compound & space group & method & remark & result \\
\hline
TiRhPdCu & Pmmm & PET-OMAD-S (machine-learned potential) & - & unit cell volume 53.85 Å³; number of formula units Z 1 \\
AgInBi$_{2}$ & Immm & DFT (PBE) & - & unit cell volume (Z = 2) 229.6 Å³ \\
NbWTi2O8 (niobium tungsten titanium oxide) & Immm & SevenNet-l3i5 (machine-learned potential) & - & volume of the unit cell 278.5 Å³; number of atoms in the cell 24 \\
K$_{3}$Br$_{2}$ClF$_{6}$ & C2/m & DFT (PBEsol) & - & cell volume 552.0 Å³; number of atoms in the cell 24 \\
Sc$_{2}$ZrAs$_{2}$Se$_{2}$ & C2/m & r2SCAN+rVV10 & - & volume of the conventional unit cell (Z = 2) 320.9 Å³ \\
Hf3Nb3Pt2 & Pmm2 & vdW-DF2 & - & volume of the unit cell 157.7 Å³; number of formula units Z 1 \\
RbVO$_{3}$ & Pbcm & r2SCAN+rVV10 & - & unit-cell volume (20 atoms) 333.0 Å³ \\
LiGdS2 & R-3m & DFT (r2SCAN) & - & cell volume (hexagonal axes, Z = 3) 251.2 Å³ \\
GaInO$_{3}$ & R3m & DFT (r2SCAN) & - & cell volume (hexagonal axes) 182.7 Å³; number of formula units Z 3; volume per atom 12.18 Å³ \\
SnSe$_{2}$ & P6$_{3}$/mmc & r2SCAN+rVV10 & - & unit cell volume 148.1 Å³; number of atoms in the cell 6 \\
Ca2MgSi2O7 & P-421m & rev-vdW-DF2 & - & conventional cell volume (Z = 2) 307.4 Å³ \\
Ti2MoCN2 & I4/mmm & DFT (PBEsol) & - & volume of the unit cell (Z = 2) 115.6 Å³ \\
FeCo$_{2}$Si$_{6}$ & Cmcm & DFT (r2SCAN) & - & unit cell volume (36 atoms) 453.2 Å³ \\
In$_{3}$Ga$_{4}$BP$_{8}$ & P3m1 & DFT (PBEsol) & - & volume of the unit cell (Z = 1) 334.8 Å³ \\
Sc$_{5}$Tc$_{2}$C$_{7}$ & Cmmm & DFT (r2SCAN) & - & conventional cell volume (Z = 2) 341.3 Å³; volume per atom 12.19 Å³ \\
HgRu$_{2}$P & Cmcm & MACE-MPA-0 (machine-learned potential) & doubtful: it relaxed to a cell whose proportions differ from the given one's by over 8% & unit cell volume 249.1 Å³; number of atoms in the cell 16 \\